[PBE+U] La2Zn2CrO7 in P-421m (remark: another spin order may be lower): magnetic moment = 2.00 μB per formula unit